DFT results

formula & space group & case & functional & remark & result \\
\hline
C$_{24}$H$_{26}$Cl$_{2}$CoN$_{4}$O$_{16}$ & P$\bar{1}$, triclinic & - & r2SCAN+rVV10 & - & calculated bandgap energy 1.39 eV \\
Ba5Sc6O14 & Cmc21 & - & r2SCAN & - & m$_{h}$* (∥ c) 9.0 m0; a-axis hole mass m$_{h}$,a 24 m0 \\
La3ZnSi3 & Imm2 & - & r2SCAN & - & shear modulus 48.7 GPa; Young's modulus E 119 GPa; Poisson's ratio σ 0.23; volumetric mass density 5.48 g/cc; bulk modulus B 72.4 GPa; elastic anisotropy index Aᵁ 0.23 \\
K2Pa2Te5 & Cmce & - & HSE06 & - & calculated smallest direct band-gap energy E$_{g}$,dir 0.51 eV \\
N$_{12}$Rb$_{2}$Zn & Pca2$_{1}$, orthorhombic & - & r2SCAN & - & average QTAIM charge of Rb 0.89 e; average QTAIM charge of Zn 1.29 e; average QTAIM charge of N -0.26 e \\
Sr$_{2}$CmSbO$_{6}$ & P2$_{1}$/c, monoclinic & - & r2SCAN & - & V$_{zz}$(Sr) -4.98 ×10²¹ V/m²; EFG asymmetry (Sr) 0.15; modulus of the strontium nuclear quadrupole coupling e²Qq/h 36.7 MHz; highest zero-field quadrupole resonance frequency of the Sr nuclei 6.11 MHz; V$_{zz}$(Sb) 1.08 ×10²¹ V/m²; EFG asymmetry (Sb) 0.93 \\
HfMgMnSe$_{4}$ & Imma, orthorhombic & - & r2SCAN & without LO-TO splitting & highest optical phonon frequency at Γ 301 cm-1 \\
melt-quenched amorphous Al$_{28.57}$Mg$_{14.29}$O$_{57.14}$ & - & H substitutional on O ($\mathrm{H_{O}}$) & HSE06 & this method missed its lab check; a learned potential made the glass; only 2 of 6 sites gave a value & σ[ε$_{vert}$(0→-1) − E$_{VBM}$] over sites 0.16 eV \\
Si$_{3}$Tc$_{5}$ & I4/mcm, tetragonal & - & r2SCAN & - & Tc 4d projected DOS at the Fermi level (states/eV per Tc atom) 1.17; Si 3p projected DOS at the Fermi level (states/eV per Si atom) 0.12 \\
CaSe(100) [Fm$\bar{3}$m] grown on AlP(110) [F$\bar{4}$3m] & - & - & r2SCAN+rVV10 & - & work of separation 0.403 J m-2; shortest interfacial contact distance 2.53 Å; interface dipole -1.26 eV \\
NiO$_{8}$P$_{2}$Sn & P2$_{1}$/m, monoclinic & at 600 K & r2SCAN+U & - & frequency at 50% cumulative lattice thermal conductivity 59 cm-1; frequency at 90% cumulative lattice thermal conductivity 139 cm-1 \\
O$_{8}$P$_{2}$SnSr(20$\bar{1}$) slab & C2/c, monoclinic & top layer half a layer of Sr, then O, from the bulk band edges & HSE06 & - & surface electron affinity χ 2.31 eV \\
Sr3Fe2O5 & Immm & at 600 K & r2SCAN+U & - & lattice contribution to the thermal conductivity along a within one grain of size 100 nm 2.0 W/m-K; κ$_{L}$ ∥ b (within one 100 nm grain) 2.9 W/m-K; κ$_{L}$ along c in a single 100 nm grain 2.2 W/m-K \\
BMnZn & Cmcm, orthorhombic & - & r2SCAN + SOC & - & magnetic anisotropy energy density 0.38 MJ/m³; E$_{MCA}$ 0.075 meV per magnetic atom \\
AgCaGa$_{6}$ & P4/mmm, tetragonal & - & r2SCAN & - & wavelength of the reflectance dip 510 nm; reflectivity at the dip wavelength 60 % \\
Mg8Ga2Sn & C2/m & - & r2SCAN & - & imaginary dielectric function ε$_{2}$ (interband only) at 0.5 eV 40; imaginary dielectric function ε$_{2}$ (interband only) at 0.75 eV 33; imaginary dielectric function ε$_{2}$ (interband only) at 1 eV 38; imaginary dielectric function ε$_{2}$ (interband only) at 1.25 eV 45; imaginary dielectric function ε$_{2}$ (interband only) at 1.5 eV 50; imaginary dielectric function ε$_{2}$ (interband only) at 2 eV 37 \\
BaGa$_{2}$O$_{4}$ & Ama2, orthorhombic & holes & HSE06 + SOC & - & thermoelectric power (TEP) at 600 K with doping of 1e+18 per cubic centimetre 790 μV K⁻¹; thermoelectric power (TEP) at 600 K with doping of 1e+19 per cubic centimetre 592 μV K⁻¹; thermoelectric power (TEP) at 600 K with doping of 1e+20 per cubic centimetre 395 μV K⁻¹; thermoelectric power (TEP) at 600 K with doping of 1e+21 per cubic centimetre 204 μV K⁻¹ \\
AlCrO$_{8}$W$_{2}$ & P2/c, monoclinic & - & r2SCAN+U & without LO-TO splitting & highest optical phonon frequency at Γ 841 cm-1 \\
H$_{6}$Mg$_{2}$Ra & P4/mmm, tetragonal & - & r2SCAN & - & hole effective mass in the ab plane 0.53 m0; m$_{h}$* (∥ c) 14 m0 \\
SrLaGaO4 & I4mm & Mg on La's site & r2SCAN with HSE06 band edges & further charges may be stable & transition level ε(0/-) measured from the VBM 1.58 eV; transition level ε(0/-) measured down from the CBM 3.20 eV \\
CoCuRu & P3m1, trigonal & - & PBEsol & - & V/N 12.0 A^3/atom \\
N$_{2}$ScY & C2, monoclinic & -1% biaxial strain in the (010) plane & MACE-MPA-0+D3(BJ) (machine-learned potential) & - & total energy per atom referenced to zero strain 3.544 meV atom⁻¹; average in-plane stress (tensile positive) -4.466 GPa \\
Ba$_{3}$HfIr$_{2}$O$_{9}$ & P6$_{3}$/mmc, hexagonal & - & r2SCAN & - & shear modulus 75.5 GPa; Young's modulus E 195 GPa; Poisson's ratio σ 0.29; volumetric mass density 8.94 g/cc; bulk modulus B 155 GPa; elastic anisotropy index Aᵁ 0.07 \\
MgMo$_{0.25}$Cr$_{0.75}$O$_{4}$ & C2/m, monoclinic & statistically disordered mixed crystal & r2SCAN & - & formation energy -2.32 eV per atom \\